ZnInAlS4 (R3m) by HSE06+D3 (remark: relaxed again to a c axis 10% shorter than its try's) → HSE06 maximum zone-center phonon frequency without the non-analytical term correction 493 cm-1, relative contribution of the most intense peak to the total infrared intensity at the HSE06 level 26 %, maximum IR mode intensity calculated with HSE06 864 km/mol per formula unit, ΣI_IR/V (all modes, HSE06) 24.20 km/mol per Å³
VCo₂Zn (P4/mmm, tetragonal) by LDA → atomic volume 11 Å3/atom
SrZnPF (P4/nmm, tetragonal), P-site C (CP), under the most favorable growth conditions for the defect by r²SCAN with HSE06 band edges (remark: further charges may be stable) → defect formation energy at mid-gap 2.62 eV
3R-CuInO₂ by an optimally tuned hybrid with spin-orbit coupling → calculated band gap 2.3 eV
(110)-oriented GaO surface (Imm2, orthorhombic), O-terminated, with Ga beneath, from the bulk band edges by HSE06 → surface electron affinity 3.3 eV
Sr4CaO5 (I4/m), holes by r²SCAN+SOC → Seebeck coefficient at room temperature and a carrier concentration of 1e+18 cm⁻³ 702 μV K⁻¹, Seebeck coefficient at room temperature and a carrier concentration of 1e+19 cm⁻³ 505 μV K⁻¹, Seebeck coefficient at room temperature and a carrier concentration of 1e+20 cm⁻³ 316 μV K⁻¹, Seebeck coefficient at room temperature and a carrier concentration of 1e+21 cm⁻³ 166 μV K⁻¹
Fr2AsCl5 (I4mm), +1.5% biaxial strain in the (001) plane by r2SCAN → static εr 7
CdSc2O4 (Fd-3m) by r2SCAN → compression modulus 156 GPa
Ni₅AlSe₂ (I4/mmm, tetragonal) by r²SCAN+rVV10 → compression modulus 59 GPa
IrGa₂Sn (Cmcm, orthorhombic) by r2SCAN → σ_abs/V for a small spherical nanoparticle in water at λ = 400–700 nm 11 μm²/μm³, σ_abs/V for a small spherical nanoparticle in water at λ = 700–1350 nm 3.9 μm²/μm³
Li₄AmAs₂ (R3̄m, rhombohedral) by r2SCAN → distance between the nearest lithium and arsenic atoms 2.52 Å, distance between the nearest americium and arsenic atoms 3.19 Å
Ba₃Sr₃As₄P₂ (P6̄2m, hexagonal), CB electrons by HSE06+SOC → Seebeck coefficient at 900 K and a carrier concentration of 1e+18 cm⁻³ -534 μV K⁻¹, Seebeck coefficient at 900 K and a carrier concentration of 1e+19 cm⁻³ -382 μV K⁻¹, Seebeck coefficient at 900 K and a carrier concentration of 1e+20 cm⁻³ -201 μV K⁻¹, Seebeck coefficient at 900 K and a carrier concentration of 1e+21 cm⁻³ -86 μV K⁻¹